Simulation summary

BaPtBi (#198) by PBE → unit cell volume 407.3 Å³, number of formula units Z 4, volume per atom 33.94 Å³
PdTa2Ge2 (C2/m) by PBEsol → unit cell volume 323.0 Å³, number of atoms in the cell 20
C15 MgCu₂ by r²SCAN → unit cell volume 336.7 Å³, number of atoms in the cell 24
LiBr₂ (#2) by SevenNet-l3i5 (machine-learned potential) → unit cell volume (6 atoms) 174.5 Å³
L11 PdAg (R-3m) by r²SCAN → unit cell volume (hexagonal axes, Z = 3) 95.70 Å³
SnSi₄C₅ (#119) by MACE-MPA-0+D3(BJ) (machine-learned potential) → unit cell volume 226.4 Å³, number of formula units Z 2
CaAuP (#194) by MACE-MPA-0 (machine-learned potential) → unit cell volume 125.3 Å³, number of atoms in the cell 6, volume per atom 20.88 Å³
Cs3H2F (Immm) by PBEsol → unit cell volume (Z = 2) 345.9 Å³